Calculated properties

Task: estimate the r2SCAN+rVV10 result for Br5Cs3Pd (P4/mbm, No. 127).
Answer: formation energy -1.5 eV per atom

Task: estimate the r2SCAN+rVV10 result for Ba8NiRh2 (C2/m, No. 12).
Answer: formation energy -0.1 eV per atom

Q: What does r²SCAN give for Ga2GeP4Zn (I-4, No. 82)?
A: The formation energy is -0.4 eV per atom.

Task: estimate the vdW-DF-cx result for stannite Cu2GeHgTe4 (remark: doubtful: it includes the strain energy of another functional's geometry).
Answer: formation energy 0.0 eV per atom